Simulation summary

PET-OMAD-S (machine-learned potential) predicts that Se2Zr in #137 has a conventional cell volume of 139.8 Å³, a number of atoms in the cell of 6 and a volume per atom of 23.30 Å³. r2SCAN+rVV10 gives As2MoO9Rb2 in #2 a unit cell volume (28 atoms) of 452.8 Å³.